Simulation summary

r2SCAN run on FeBaN2 (C2/c) finished: shear modulus = 25.9 GPa, Young's modulus = 68.9 GPa, Poisson ratio = 0.33, density = 5.62 g/cm³, hydrostatic bulk modulus = 67.6 GPa, universal anisotropy index = 2.4
r2SCAN run on ZnCaF4 (Cmc2_1) finished: shear modulus = 24 GPa, Young's modulus = 66 GPa
r2SCAN run on Ca6PtAg (Amm2) finished: shear modulus = 12.4 GPa, Young's modulus = 32.1 GPa, Poisson ratio = 0.30, density = 3.47 g/cm³, hydrostatic bulk modulus = 26.0 GPa, universal anisotropy index = 0.51
r2SCAN+U run on CuCdO2 (Cmme) finished: shear modulus = 46 GPa, Young's modulus = 125 GPa
r2SCAN run on Rh5Sc4Y (P4/mmm) finished: shear modulus = 53.9 GPa, Young's modulus = 144 GPa, Poisson ratio = 0.33, density = 7.56 g/cm³, hydrostatic bulk modulus = 143 GPa, universal anisotropy index = 0.06
r2SCAN run on Rh2Sc2O7 (Fd-3m) finished: shear modulus = 96.7 GPa, Young's modulus = 253 GPa, Poisson ratio = 0.31, density = 5.75 g/cm³, hydrostatic bulk modulus = 222 GPa, universal anisotropy index = 0.18
r2SCAN run on Ag5PtY6 (Cmmm) finished: shear modulus = 30.3 GPa, Young's modulus = 80.6 GPa, Poisson ratio = 0.33, density = 7.54 g/cm³, hydrostatic bulk modulus = 78.7 GPa, universal anisotropy index = 0.06
r2SCAN+U run on VCaF4 (I4_1md) finished: shear modulus = 24.4 GPa, Young's modulus = 67.0 GPa, Poisson ratio = 0.37, density = 3.28 g/cm³, hydrostatic bulk modulus = 85.4 GPa, universal anisotropy index = 7.2
r2SCAN run on EuPd2Si2 (I4/mmm) finished: shear modulus = 50.7 GPa, Young's modulus = 133 GPa, Poisson ratio = 0.31, density = 7.86 g/cm³, hydrostatic bulk modulus = 115 GPa, universal anisotropy index = 0.33
PBEsol run on ZrTi2H4 (Fd-3m) finished: shear modulus = 69 GPa, Young's modulus = 179 GPa
r2SCAN run on Ir8Ru (I4/mmm) finished: shear modulus = 244 GPa, Young's modulus = 603 GPa, Poisson ratio = 0.23, density = 21.4 g/cm³, hydrostatic bulk modulus = 376 GPa, universal anisotropy index = 0.18
r2SCAN run on PbSb2O6-type calcium metaantimonate finished: shear modulus = 57 GPa, Young's modulus = 147 GPa
r2SCAN run on GaIn3Au2Ca2 (Cm) finished: shear modulus = 36.4 GPa, Young's modulus = 92.1 GPa, Poisson ratio = 0.27, density = 8.15 g/cm³, hydrostatic bulk modulus = 65.1 GPa, universal anisotropy index = 0.43
r2SCAN+U run on Fe2Sr2BaO6 (I4/mmm) finished: shear modulus = 54.1 GPa, Young's modulus = 140 GPa, Poisson ratio = 0.30, density = 5.40 g/cm³, hydrostatic bulk modulus = 116 GPa, universal anisotropy index = 1.2
r2SCAN run on Sn2PtMg (Cmcm) finished: shear modulus = 16.9 GPa, Young's modulus = 47.6 GPa, Poisson ratio = 0.41, density = 8.86 g/cm³, hydrostatic bulk modulus = 88.0 GPa, universal anisotropy index = 8.9
r2SCAN+rVV10 run on Sn2InBr5 (I4/mcm) finished: shear modulus = 11 GPa, Young's modulus = 27 GPa
r2SCAN run on Mo11Ni4N16 (P3m1) finished: shear modulus = 168 GPa, Young's modulus = 424 GPa
r2SCAN+rVV10 run on C9H7ClN2S2 (P2_1) finished: shear modulus = 4.5 GPa, Young's modulus = 11.7 GPa, Poisson ratio = 0.32, density = 1.61 g/cm³, hydrostatic bulk modulus = 10.5 GPa, universal anisotropy index = 2.8
r2SCAN run on RbBe2F5 (C2) finished: shear modulus = 15.1 GPa, Young's modulus = 36.3 GPa, Poisson ratio = 0.20, density = 2.93 g/cm³, hydrostatic bulk modulus = 18.3 GPa, universal anisotropy index = 2.0
r2SCAN run on YGe3 (Cmcm) finished: shear modulus = 58 GPa, Young's modulus = 140 GPa
r2SCAN+rVV10 run on In2CuLiTe4 (Pc) finished: shear modulus = 15 GPa, Young's modulus = 41 GPa
r2SCAN run on Ni2Sc3Si3 (Cmcm) finished: shear modulus = 82 GPa, Young's modulus = 203 GPa
r2SCAN+rVV10 run on FrHgSb (P63/mmc) finished: shear modulus = 14 GPa, Young's modulus = 36 GPa
r2SCAN run on Ba2O2F2 (C2/m) finished: shear modulus = 30 GPa, Young's modulus = 78 GPa
r2SCAN run on HfMnLiSe4 (Imma) finished: shear modulus = 19 GPa, Young's modulus = 51 GPa
r2SCAN run on YTh3 (Pm-3m) finished: shear modulus = 33 GPa, Young's modulus = 82 GPa
r2SCAN+U run on CoCr2TiO6 (R3) finished: shear modulus = 98.9 GPa, Young's modulus = 257 GPa, Poisson ratio = 0.30, density = 5.09 g/cm³, hydrostatic bulk modulus = 215 GPa, universal anisotropy index = 0.02
r2SCAN run on AlZnPdRu (F-43m) finished: shear modulus = 98.1 GPa, Young's modulus = 252 GPa, Poisson ratio = 0.28, density = 9.21 g/cm³, hydrostatic bulk modulus = 194 GPa, universal anisotropy index = 0.17
r2SCAN run on Mn5WTa4 (P4/mmm) finished: shear modulus = 133 GPa, Young's modulus = 341 GPa, Poisson ratio = 0.29, density = 14.1 g/cm³, hydrostatic bulk modulus = 265 GPa, universal anisotropy index = 0.37
r2SCAN run on Ni2Rh3Ir2 (P-1) finished: shear modulus = 142 GPa, Young's modulus = 363 GPa, Poisson ratio = 0.27, density = 14.7 g/cm³, hydrostatic bulk modulus = 266 GPa, universal anisotropy index = 0.44
r2SCAN run on BiSc4Sb2Se (P2/m) finished: shear modulus = 43.3 GPa, Young's modulus = 108 GPa, Poisson ratio = 0.25, density = 5.99 g/cm³, hydrostatic bulk modulus = 71.0 GPa, universal anisotropy index = 0.67
r2SCAN run on Zn2Pt3Mn (P4/mmm) finished: shear modulus = 73.7 GPa, Young's modulus = 196 GPa, Poisson ratio = 0.33, density = 14.9 g/cm³, hydrostatic bulk modulus = 191 GPa, universal anisotropy index = 0.83